DFT results

## B2SeS (R3m)
rev-vdW-DF2 results
volume of the conventional unit cell (hexagonal axes): 179.5 Å³
number of atoms in the cell: 12

## CrVMo2O6 (R-3)
r²SCAN+U results
volume of the conventional unit cell (hexagonal axes, 60 atoms): 655.2 Å³
volume per atom: 10.92 Å³

## BeTe (P-3m1)
LDA results
volume of the conventional unit cell: 88.11 Å³
number of formula units Z: 2
volume per atom: 22.03 Å³

## KSnF3 (P212121)
r²SCAN+rVV10 results
volume of the conventional unit cell: 368.2 Å³
number of atoms in the cell: 20

## Hf3Ni2 (P4/mbm)
r2SCAN results
volume of the conventional unit cell: 171.3 Å³
number of atoms in the cell: 10

## CaMg4Sb2Te2 (R-3m)
rev-vdW-DF2 results
volume of the conventional unit cell (hexagonal axes, Z = 3): 743.9 Å³

## TaWAu (P4/nmm)
PET-OMAD-S (machine-learned potential) results
volume of the conventional unit cell (Z = 2): 99.60 Å³

## W3Mo5N8 (C2/m)
PET-OMAD-S (machine-learned potential) results
remark: doubtful: the cells may differ in a second way, such as a distortion that only some of them made, so their differences needn't come from the stated change
volume of the conventional unit cell: 315.3 Å³
number of atoms in the cell: 32

## HfZrN2 (P-6m2)
MACE-MPA-0 (machine-learned potential) results
volume of the conventional unit cell: 47.83 Å³
number of atoms in the cell: 4

## Cs2Li3CrTe4 (P21/m)
r2SCAN results
volume of the conventional unit cell: 659.6 Å³
number of formula units Z: 2
volume per atom: 32.98 Å³

## CdAl2Se4 (Fd-3m)
LDA results
volume of the conventional unit cell (56 atoms): 1238 Å³
volume per atom: 22.11 Å³

## CaMgGa2Al (F222)
r2SCAN results
volume of the conventional unit cell: 416.7 Å³
number of formula units Z: 4